Simulation summary

formula  space group  system  method  result
cubic Ga6 O12 S1 Sr4  #217  ε_biax = +2.25% in the (001) plane, all other strains zero  DFT-HSE06  calculated energy gap 3.5 eV
calcium titanate-type MgAl2O4(001) surface  -  outermost layer O, subsurface Al, from the bulk band edges  DFT-r2SCAN  surface ionization energy 7.5 eV